r2SCAN predicts that BaCaAuSi₃ (Fmmm, #69) has an elastic constant C44 of 21.7 GPa, an elastic constant C55 of 62.7 GPa and an elastic constant C66 of 39.4 GPa.
r2SCAN predicts that K₄CuV₅O₁₅Cl (P4, #75) has an elastic constant C16 of -2.3 GPa.
r2SCAN gives Pb(OH)Br (Pnma) an elastic constant C44 of 9.1 GPa, an elastic constant C55 of 11.4 GPa and an elastic constant C66 of 12.4 GPa.
r2SCAN gives Sc₆CuIn₂ (P6̄2m, #189) an elastic constant C11 of 130 GPa, an elastic constant C12 of 43.8 GPa, an elastic constant C13 of 47.1 GPa, an elastic constant C33 of 107 GPa and an elastic constant C44 of 50.4 GPa.
r2SCAN predicts that Y₂GeS₅ (P2₁/c, #14) has an elastic constant C11 of 98.3 GPa, an elastic constant C12 of 67.6 GPa, an elastic constant C13 of 48.1 GPa, an elastic constant C22 of 106 GPa, an elastic constant C23 of 28.8 GPa and an elastic constant C33 of 108 GPa.
r2SCAN gives La₂Ru₂CP₂ (C2/m, #12) an elastic constant C44 of 82.5 GPa, an elastic constant C55 of 49.8 GPa, an elastic constant C66 of 55.3 GPa, an elastic constant C15 of -4.1 GPa, an elastic constant C25 of 13.7 GPa and an elastic constant C35 of -14.0 GPa.
r2SCAN predicts that La₂PdAgGe₂ (P6̄m2, #187) has an elastic constant C11 of 149 GPa, an elastic constant C12 of 84.5 GPa, an elastic constant C13 of 49.7 GPa, an elastic constant C33 of 106 GPa and an elastic constant C44 of 34.0 GPa.
r²SCAN+U gives BaZnMn2F8 (P2/m) an elastic constant C46 of 11.6 GPa.
r2SCAN predicts that MgCd(NO₂)₄·2H₂O (C2/c, #15) has an elastic constant C11 of 33.8 GPa, an elastic constant C12 of 18.8 GPa, an elastic constant C13 of 17.5 GPa, an elastic constant C22 of 38.7 GPa, an elastic constant C23 of 23.6 GPa and an elastic constant C33 of 47.2 GPa.
r2SCAN predicts that NaLa(SO₄)₂ (sodium lanthanum sulfate) (P1̄, #2) has an elastic constant C45 of 3.2 GPa, an elastic constant C46 of 5.6 GPa and an elastic constant C56 of -3.3 GPa.
r²SCAN+rVV10 gives C9H20LiN3O2S (P-1) an elastic constant C11 of 12.4 GPa, an elastic constant C12 of 8.9 GPa, an elastic constant C13 of 7.0 GPa, an elastic constant C22 of 17.9 GPa, an elastic constant C23 of 6.3 GPa and an elastic constant C33 of 15.3 GPa.
r2SCAN gives BaLaRh₂In₄ (Amm2, #38) an elastic constant C44 of 16.0 GPa, an elastic constant C55 of 35.8 GPa and an elastic constant C66 of 56.3 GPa.
r2SCAN gives Ca₄YO(BO₃)₃ (yttrium calcium oxyborate) (Cm, #8) an elastic constant C46 of 5.5 GPa.
r2SCAN predicts that SrCoSn₂ (Cmcm, #63) has an elastic constant C44 of 29.2 GPa, an elastic constant C55 of 58.2 GPa and an elastic constant C66 of 27.7 GPa.
r²SCAN+U predicts that CrTaO₄ (chromium tantalate) (Cmmm, #65) has an elastic constant C11 of 559 GPa, an elastic constant C12 of 28.6 GPa, an elastic constant C13 of 149 GPa, an elastic constant C22 of 413 GPa, an elastic constant C23 of 160 GPa and an elastic constant C33 of 534 GPa.
r2SCAN gives YbPdGa₂ (Cmcm, #63) an elastic constant C11 of 160 GPa, an elastic constant C12 of 66.6 GPa, an elastic constant C13 of 82.0 GPa, an elastic constant C22 of 135 GPa, an elastic constant C23 of 58.7 GPa and an elastic constant C33 of 117 GPa.
r²SCAN+rVV10 predicts that TlBr (thallium bromide) (Cmcm, #63) has an elastic constant C11 of 31.0 GPa, an elastic constant C12 of 10.5 GPa, an elastic constant C13 of 24.5 GPa, an elastic constant C22 of 40.1 GPa, an elastic constant C23 of 15.1 GPa and an elastic constant C33 of 32.7 GPa.
r²SCAN+U predicts that CaV₄O₉ (P4/n, #85) has an elastic constant C16 of -24.7 GPa.
r²SCAN+rVV10 gives BiGeTe₃ (P2₁/m, #11) an elastic constant C46 of 1.6 GPa.
r2SCAN predicts that Pt2Mo-type VNi2 (Immm) has an elastic constant C44 of 157 GPa, an elastic constant C55 of 51.7 GPa and an elastic constant C66 of 144 GPa.
r2SCAN gives Ti3PdAl2 (Cmmm) an elastic constant C44 of 99.0 GPa, an elastic constant C55 of 105 GPa and an elastic constant C66 of 99.6 GPa.
r2SCAN gives Ba₂Au₃Al₄Sn (P4̄m2, #115) an elastic constant C11 of 114 GPa, an elastic constant C12 of 32.5 GPa, an elastic constant C13 of 56.2 GPa, an elastic constant C33 of 106 GPa, an elastic constant C44 of 37.6 GPa and an elastic constant C66 of 21.0 GPa.
r2SCAN gives Y12Pd6Sn (Im-3) an elastic constant C11 of 104 GPa, an elastic constant C12 of 43.5 GPa and an elastic constant C44 of 20.9 GPa.
r²SCAN+rVV10 gives Pt2SnO6 (C2/m) an elastic constant C11 of 155 GPa, an elastic constant C12 of 74.9 GPa, an elastic constant C13 of 105 GPa, an elastic constant C22 of 392 GPa, an elastic constant C23 of 59.9 GPa and an elastic constant C33 of 144 GPa.